Simulation summary

BeCu2 in P4122, without spin polarization by r2SCAN -> density 7.23 g/cm³, cohesive energy 3.87 eV/atom, states at Fermi level 0.30 per eV per atom
As2Ge2MgSe2 in P-3m1 by r2SCAN+rVV10 -> density 4.75 g/cm³, energy above competing phases 43 meV/atom, cohesive energy 3.55 eV/atom
O6Os2Sr in C2/m by r2SCAN -> density 8.07 g/cm³, energy above competing phases 19 meV/atom, cohesive energy 5.56 eV/atom
Cl4KTl in I41/a by r2SCAN+rVV10 -> density 3.62 g/cm³, energy above competing phases -4 meV/atom, cohesive energy 2.84 eV/atom
Ba2BiMnO6 in Fm-3m by r2SCAN -> density 7.54 g/cm³, energy above competing phases 69 meV/atom, cohesive energy 4.90 eV/atom, states at Fermi level 0.12 per eV per atom
LaNi2RuB2 in Cmmm by r2SCAN -> density 8.56 g/cm³, cohesive energy 5.77 eV/atom, states at Fermi level 0.23 per eV per atom
ArCrI3 in P63/mmc by PBE -> density 3.18 g/cm³, energy above competing phases 4 meV/atom, cohesive energy 1.96 eV/atom
MgCdSi2Se6 in C222 by r2SCAN -> density 4.14 g/cm³, energy above competing phases 56 meV/atom, cohesive energy 3.44 eV/atom